Computed values

When AuNi3 in Pm-3m is calculated with HSE06, the volume of the conventional unit cell (Z = 1) is 50.50 Å³ and the volume per atom is 12.62 Å³. We ran PET-OMAD-S (machine-learned potential) on Hf3Si in I4/mmm and found that its unit cell volume (8 atoms) is 152.4 Å³. When La2Sc2O5 in Imma is calculated with r²SCAN, the volume of the conventional unit cell is 523.8 Å³ and the number of atoms in the cell is 36. We ran r2SCAN+rVV10 on YRhS3 in Pnma and found that its unit cell volume (Z = 4) is 359.0 Å³. When Ca2Y in I4/mmm is calculated with PBEsol, the unit-cell volume is 220.4 Å³ and the number of formula units Z is 2. We ran MACE-MPA-0 (machine-learned potential) on SrFePbBi in I4/mmm (remark: not the ground state) and found that its cell volume V is 453.3 Å³ and its number of formula units Z is 4. When GdCo3Ga2 in P6/mmm is calculated with r²SCAN, the conventional cell volume (18 atoms) is 269.1 Å³. When CdHg3Te4 in P-43m is calculated with PBEsol (remark: doubtful), the cell volume V (8 atoms) is 275.0 Å³.